Calculated properties

## Au3Rb5O2 (Pbam)
r2SCAN+rVV10 results
energy above hull (E_hull): 12 meV/atom
cohesive energy: 2.92 eV/atom
ρ: 6.03 g/cc
ΔE_f with SOC: -0.759 eV/atom

## WCs3Cl7 (P4/mbm)
r2SCAN+U+rVV10 results
energy above hull (E_hull): 37 meV/atom
ρ: 3.88 g/cc

## MgAgF3 (R-3c)
r2SCAN results
energy above hull (E_hull): 0.0 meV/atom
cohesive energy: 4.22 eV/atom
ρ: 5.27 g/cc

## Ca3SiO4Cl2 (P2_1/c)
r2SCAN results
energy above hull (E_hull): 9 meV/atom
cohesive energy: 5.64 eV/atom
ρ: 2.86 g/cc

## SnCdLi2S4 (Pmn2_1)
r2SCAN results
energy above hull (E_hull): 0.0 meV/atom
cohesive energy: 3.43 eV/atom
ρ: 3.39 g/cc
ΔE_f with SOC: -1.013 eV/atom

## VF4 (C2/c)
r2SCAN+U+rVV10 results
energy above hull (E_hull): 55 meV/atom
ρ: 3.38 g/cc
experiment: VF4 (P21/m): density 3.15 g/cm³

## PaLuRa2O6 (Fm-3m)
r2SCAN results
energy above hull (E_hull): 0.0 meV/atom
cohesive energy: 6.65 eV/atom
ρ: 9.33 g/cc
ΔE_f with SOC: -3.595 eV/atom

## SrSnF6 (R-3m)
r2SCAN results
energy above hull (E_hull): 23 meV/atom
cohesive energy: 4.60 eV/atom
ρ: 4.84 g/cc
ΔE_f with SOC: -3.308 eV/atom

## Bi2PtOsZr2 (I-42d)
r2SCAN results
energy above hull (E_hull): 0.0 meV/atom
cohesive energy: 5.58 eV/atom
ρ: 12.07 g/cc
ΔE_f with SOC: -0.560 eV/atom

## C12H8F12I2N2 (P-1)
r2SCAN+rVV10 results
energy above hull (E_hull): 312 meV/atom
cohesive energy: 4.47 eV/atom
ρ: 2.50 g/cc
ΔE_f with SOC: -0.734 eV/atom

## NpYb2O6 (P4_2/mnm)
r2SCAN results
energy above hull (E_hull): 0.0 meV/atom
cohesive energy: 6.14 eV/atom
ρ: 8.87 g/cc

## TeS2 (C2)
r2SCAN+rVV10 results
energy above hull (E_hull): 52 meV/atom
cohesive energy: 2.83 eV/atom
ρ: 3.94 g/cc
ΔE_f with SOC: 0.053 eV/atom

## TmScGe2O7 (C2)
r2SCAN results
remark: 4f levels left out
energy above hull (E_hull): 15 meV/atom
ρ: 5.51 g/cc

## C10H9NO6 (P-1)
r2SCAN+rVV10 results
energy above hull (E_hull): 348 meV/atom
cohesive energy: 4.97 eV/atom
ρ: 1.67 g/cc

## NbB5O10 (P2_1/c)
r2SCAN results
energy above hull (E_hull): 112 meV/atom
cohesive energy: 6.64 eV/atom
ρ: 2.44 g/cc

## Ni2CaO4 (I4_1/amd)
r2SCAN+U results
energy above hull (E_hull): 99 meV/atom
ρ: 4.65 g/cc

## K2CaGeCl6 (R3)
r2SCAN+rVV10 results
energy above hull (E_hull): 56 meV/atom
cohesive energy: 3.63 eV/atom
ρ: 2.39 g/cc

## Cs3KF4 (Cmmm)
r2SCAN results
energy above hull (E_hull): 25 meV/atom
cohesive energy: 3.65 eV/atom
ρ: 4.25 g/cc

## thallium(I) hydroxide (P2_1)
r2SCAN+rVV10 results
energy above hull (E_hull): 0.0 meV/atom
cohesive energy: 3.40 eV/atom
ρ: 7.68 g/cc
ΔE_f with SOC: -0.844 eV/atom
experiment: TlOH (phase not stated): formation enthalpy -56.9 kcal/mol, or -0.822 eV/atom (298 K); TlOH (phase not stated): density 7.44 g/cm³ (298 K)

## Nb3LaO9 (C2/m)
r2SCAN results
energy above hull (E_hull): 26 meV/atom
cohesive energy: 6.87 eV/atom
ρ: 5.07 g/cc

## SnAl2Ca5 (I4/mcm)
r2SCAN results
energy above hull (E_hull): 38 meV/atom
cohesive energy: 3.01 eV/atom
ρ: 2.48 g/cc
ΔE_f with SOC: -0.402 eV/atom

## SnLiRbCl4 (P2_1/m)
r2SCAN+rVV10 results
energy above hull (E_hull): 56 meV/atom
cohesive energy: 3.35 eV/atom
ρ: 3.04 g/cc
ΔE_f with SOC: -1.754 eV/atom

## NdMoReO8 (P21/c)
r2SCAN results
remark: 4f levels left out
energy above hull (E_hull): 0.0 meV/atom
ρ: 4.91 g/cc
ΔE_f with SOC: -2.423 eV/atom

## RaCuAmO5B (P4bm)
r2SCAN+U results
energy above hull (E_hull): 50 meV/atom
ρ: 8.83 g/cc
ΔE_f with SOC: -2.625 eV/atom

## zirconium(IV) nitride (R-3m)
r2SCAN results
energy above hull (E_hull): 51 meV/atom
cohesive energy: 6.93 eV/atom
ρ: 6.35 g/cc
experiment: Zr3N4 (cubic (c-Zr3N4), I-43d): density 7.15 g/cm³

## BiKCl6 (P1)
r2SCAN+rVV10 results
energy above hull (E_hull): 89 meV/atom
cohesive energy: 2.61 eV/atom
ρ: 3.31 g/cc
ΔE_f with SOC: -1.137 eV/atom

## CoSn2O5 (Cmcm)
r2SCAN+U results
energy above hull (E_hull): 49 meV/atom
ρ: 5.98 g/cc
ΔE_f with SOC: -1.729 eV/atom

## C12H26N6O8 (P-1)
r2SCAN+rVV10 results
energy above hull (E_hull): 77 meV/atom
cohesive energy: 4.48 eV/atom
ρ: 1.56 g/cc

## Cd2BiTlO6 (P2_1/c)
r2SCAN results
energy above hull (E_hull): 21 meV/atom
cohesive energy: 3.39 eV/atom
ρ: 9.04 g/cc
ΔE_f with SOC: -0.977 eV/atom

## SrBaPI (R3m)
r2SCAN+rVV10 results
energy above hull (E_hull): 6 meV/atom
cohesive energy: 3.98 eV/atom
ρ: 4.30 g/cc
ΔE_f with SOC: -1.684 eV/atom

## V3O2F6 (P-1)
r2SCAN+U results
energy above hull (E_hull): 25 meV/atom
ρ: 3.89 g/cc

## Mo2LaSrO8 (I-4)
r2SCAN+U results
energy above hull (E_hull): 30 meV/atom
ρ: 5.25 g/cc